First-principles data

formula, symmetry, functional, formation energy [eV/atom]
orthorhombic InLa2Si2, No. 71, r2SCAN+D3(BJ), -0.73